DFT results

Calculations on BaAu2Sn2 [I4/mmm] (on the lattice of BaAu2Ga2) with r2SCAN+SOC yield a calculated band gap of 0.0 eV. With DFT-r2SCAN, we obtain for a (100)-oriented surface of trirutile-type nickel antimonate (thickness t = 9.3 Å) a specific surface energy of 1.5 J/m^2. Calculations on orthorhombic BaCr2O4 [Pmmn, orthorhombic] (for T = 300 K) with r2SCAN+U yield a lattice thermal conductivity of 15 W m⁻¹ K⁻¹, a monoisotopic lattice thermal conductivity of 16 W m⁻¹ K⁻¹, a lattice thermal conductivity κL for 100 nm grains of 11 W m⁻¹ K⁻¹, a lattice thermal diffusivity of 6.5 mm²/s, an isochoric volumetric heat capacity of 2.35 MJ/(m³ K) and a heat-capacity-weighted phonon–phonon linewidth in per cent of frequency of 0.78. With r2SCAN+rVV10 with HSE06 band edges, we obtain for a lithium substitutional on calcium in orthorhombic As6Ca5Sn2 [Pbam, orthorhombic] (Wyckoff site 4g, x = 0.12, y = 0.24, z = 0, growth conditions minimizing the defect's E_form) a charge-state 0 formation energy (EF at the VB maximum) of 0.61 eV and a charge-state -1 formation energy (EF at the VB maximum) of 0.63 eV. Calculations on monoclinic LiMo2O4 [C2/c, monoclinic] with r2SCAN+U yield a maximum local spin magnetic moment μ_spin within a sphere of 1.68 μB and a ΔE (lowest non-altermagnetic order minus lowest altermagnetic order) of -2.3 meV per magnetic atom. Calculations on monoclinic Hf22MgN16O24U [Pm, monoclinic] with r2SCANh yield an enthalpy of formation of -3.0 eV/atom. With r2SCAN shifted to the HSE06 gap, we obtain for orthorhombic La2O8S2Ta3 [Pnnm, orthorhombic] a zero-frequency electronic refractive index of 2.37, an ion-clamped dielectric constant of 5.61, a n(589 nm) of 2.53, a static electronic birefringence of 0.253, an optical anisotropy Δn (589 nm) of 0.447 and an E_onset (direct absorption, α = 1/μm) of 2.05 eV. With r2SCAN+rVV10, we obtain for Te7O6F30 [P-1] a fluorine 2p occupation number per atom of 5.5 and a barycentre of the filled part of the F 2p band referenced to the valence band edge Ev of -2.53 eV.